Calculated properties

SrCa2V2O8 (R-3m) by r2SCAN meta-GGA (remark: elastically unstable) → stiffness coefficient c11 127 GPa, stiffness coefficient c12 62.1 GPa, stiffness coefficient c13 77.8 GPa, stiffness coefficient c33 244 GPa, stiffness coefficient c44 -4.8 GPa, stiffness coefficient c14 10.6 GPa
BaScIn (P4/nmm) by r2SCAN meta-GGA → stiffness coefficient c11 68.2 GPa, stiffness coefficient c12 7.4 GPa, stiffness coefficient c13 22.4 GPa, stiffness coefficient c33 48.6 GPa, stiffness coefficient c44 13.8 GPa, stiffness coefficient c66 27.1 GPa
Ba2MoF7 (P1) by r2SCAN+U → stiffness coefficient c44 11.5 GPa, stiffness coefficient c55 22.9 GPa, stiffness coefficient c66 22.9 GPa, stiffness coefficient c14 2.7 GPa, stiffness coefficient c15 0.9 GPa, stiffness coefficient c16 -0.2 GPa
AlMo4S8 (F-43m) by r2SCAN meta-GGA → stiffness coefficient c11 161 GPa, stiffness coefficient c12 67.1 GPa, stiffness coefficient c44 60.7 GPa
SrAgScS3 (P21/m) by r2SCAN meta-GGA → stiffness coefficient c44 33.4 GPa, stiffness coefficient c55 26.3 GPa, stiffness coefficient c66 42.8 GPa, stiffness coefficient c15 -12.8 GPa, stiffness coefficient c25 3.7 GPa, stiffness coefficient c35 4.7 GPa
NbRh3Zn2 (Cmmm) by r2SCAN meta-GGA → stiffness coefficient c11 336 GPa, stiffness coefficient c12 120 GPa, stiffness coefficient c13 170 GPa, stiffness coefficient c22 323 GPa, stiffness coefficient c23 181 GPa, stiffness coefficient c33 269 GPa
CoAu3Al6 (P3m1) by r2SCAN meta-GGA → stiffness coefficient c11 205 GPa, stiffness coefficient c12 107 GPa, stiffness coefficient c13 76.3 GPa, stiffness coefficient c33 229 GPa, stiffness coefficient c44 60.1 GPa, stiffness coefficient c14 16.8 GPa
CoInF5 (C2/c) by r2SCAN+U → stiffness coefficient c44 33.8 GPa, stiffness coefficient c55 64.9 GPa, stiffness coefficient c66 20.0 GPa, stiffness coefficient c15 65.5 GPa, stiffness coefficient c25 -25.9 GPa, stiffness coefficient c35 -18.4 GPa
C26H6F10N2 (P-1) by r2SCAN+rVV10 → stiffness coefficient c24 1.8 GPa, stiffness coefficient c25 -1.7 GPa, stiffness coefficient c26 0.8 GPa, stiffness coefficient c34 19.8 GPa, stiffness coefficient c35 11.6 GPa, stiffness coefficient c36 -0.8 GPa
CaCuCrTe3 (P21/m) by r2SCAN+rVV10 → stiffness coefficient c46 0.9 GPa
Y3Ru (Pnma) by r2SCAN meta-GGA → stiffness coefficient c44 22.6 GPa, stiffness coefficient c55 36.8 GPa, stiffness coefficient c66 31.8 GPa
Ca6Pt2N (P21/c) by r2SCAN meta-GGA → stiffness coefficient c44 29.9 GPa, stiffness coefficient c55 20.9 GPa, stiffness coefficient c66 24.2 GPa, stiffness coefficient c15 -2.2 GPa, stiffness coefficient c25 -1.4 GPa, stiffness coefficient c35 1.8 GPa
cadmium diphosphide (P21/c) by r2SCAN meta-GGA → stiffness coefficient c44 18.2 GPa, stiffness coefficient c55 33.0 GPa, stiffness coefficient c66 38.7 GPa, stiffness coefficient c15 -2.6 GPa, stiffness coefficient c25 5.4 GPa, stiffness coefficient c35 1.8 GPa
AuN2Te (P-1) by r2SCAN+rVV10 → stiffness coefficient c24 0.8 GPa, stiffness coefficient c25 0.0 GPa, stiffness coefficient c26 -1.2 GPa, stiffness coefficient c34 -0.1 GPa, stiffness coefficient c35 0.0 GPa, stiffness coefficient c36 -0.6 GPa
Sr8Ag2N (C2/m) by r2SCAN+rVV10 → stiffness coefficient c46 -0.3 GPa
Ca2InTaO6 (C2/m) by r2SCAN meta-GGA → stiffness coefficient c44 85.4 GPa, stiffness coefficient c55 82.7 GPa, stiffness coefficient c66 62.5 GPa, stiffness coefficient c15 -4.0 GPa, stiffness coefficient c25 -12.6 GPa, stiffness coefficient c35 -23.3 GPa
MnNbS5 (P21/m) by r2SCAN+rVV10 → stiffness coefficient c11 51.8 GPa, stiffness coefficient c12 21.2 GPa, stiffness coefficient c13 13.3 GPa, stiffness coefficient c22 153 GPa, stiffness coefficient c23 8.5 GPa, stiffness coefficient c33 68.3 GPa
Y3GaC (Imma) by r2SCAN meta-GGA → stiffness coefficient c11 174 GPa, stiffness coefficient c12 27.0 GPa, stiffness coefficient c13 47.8 GPa, stiffness coefficient c22 174 GPa, stiffness coefficient c23 43.1 GPa, stiffness coefficient c33 158 GPa
SrNiGe (C2/m) by r2SCAN meta-GGA → stiffness coefficient c46 10.0 GPa
Y2C2S (C2/c) by r2SCAN meta-GGA → stiffness coefficient c11 160 GPa, stiffness coefficient c12 72.9 GPa, stiffness coefficient c13 55.7 GPa, stiffness coefficient c22 163 GPa, stiffness coefficient c23 43.4 GPa, stiffness coefficient c33 201 GPa
Pd7Sn (Fm-3m) by r2SCAN meta-GGA → stiffness coefficient c11 204 GPa, stiffness coefficient c12 162 GPa, stiffness coefficient c44 70.7 GPa
Rb2SiP4O13 (P-1) by r2SCAN meta-GGA → stiffness coefficient c44 11.2 GPa, stiffness coefficient c55 23.0 GPa, stiffness coefficient c66 38.9 GPa, stiffness coefficient c14 6.0 GPa, stiffness coefficient c15 -11.2 GPa, stiffness coefficient c16 -14.9 GPa
cobalt pyroborate (P-1) by r2SCAN+U → stiffness coefficient c11 170 GPa, stiffness coefficient c12 97.9 GPa, stiffness coefficient c13 107 GPa, stiffness coefficient c22 268 GPa, stiffness coefficient c23 121 GPa, stiffness coefficient c33 260 GPa
Rb2Li2CeSe4 (C2/m) by r2SCAN+rVV10 → stiffness coefficient c11 61.9 GPa, stiffness coefficient c12 15.1 GPa, stiffness coefficient c13 19.3 GPa, stiffness coefficient c22 64.9 GPa, stiffness coefficient c23 19.0 GPa, stiffness coefficient c33 47.2 GPa
CaMgAuAl (Cmc21) by r2SCAN meta-GGA → stiffness coefficient c44 21.2 GPa, stiffness coefficient c55 55.1 GPa, stiffness coefficient c66 32.8 GPa
LiSr3AuO6 (R-3c) by r2SCAN meta-GGA → stiffness coefficient c11 189 GPa, stiffness coefficient c12 75.3 GPa, stiffness coefficient c13 52.9 GPa, stiffness coefficient c33 179 GPa, stiffness coefficient c44 48.5 GPa, stiffness coefficient c14 -2.7 GPa
NaNiIO6 (P312) by r2SCAN meta-GGA → stiffness coefficient c11 235 GPa, stiffness coefficient c12 86.8 GPa, stiffness coefficient c13 24.3 GPa, stiffness coefficient c33 57.2 GPa, stiffness coefficient c44 20.3 GPa, stiffness coefficient c15 -4.5 GPa
CaTi11O20 (P-1) by r2SCAN+U → stiffness coefficient c24 4.8 GPa, stiffness coefficient c25 -0.7 GPa, stiffness coefficient c26 5.0 GPa, stiffness coefficient c34 6.2 GPa, stiffness coefficient c35 -6.3 GPa, stiffness coefficient c36 4.1 GPa
Ba2GaBiAs (P21/m) by r2SCAN+rVV10 → stiffness coefficient c11 41.3 GPa, stiffness coefficient c12 10.8 GPa, stiffness coefficient c13 19.3 GPa, stiffness coefficient c22 29.4 GPa, stiffness coefficient c23 24.8 GPa, stiffness coefficient c33 52.0 GPa
Mg2MoO4(SeO3) (P21) by r2SCAN meta-GGA → stiffness coefficient c44 39.2 GPa, stiffness coefficient c55 31.8 GPa, stiffness coefficient c66 24.0 GPa, stiffness coefficient c15 2.5 GPa, stiffness coefficient c25 16.6 GPa, stiffness coefficient c35 5.1 GPa
HfMoB2 (Amm2) by r2SCAN meta-GGA → stiffness coefficient c44 218 GPa, stiffness coefficient c55 201 GPa, stiffness coefficient c66 233 GPa
NASICON-type NaSn2(PO4)3 (R-3c) by r2SCAN meta-GGA → stiffness coefficient c11 225 GPa, stiffness coefficient c12 103 GPa, stiffness coefficient c13 76.3 GPa, stiffness coefficient c33 135 GPa, stiffness coefficient c44 65.1 GPa, stiffness coefficient c14 -6.0 GPa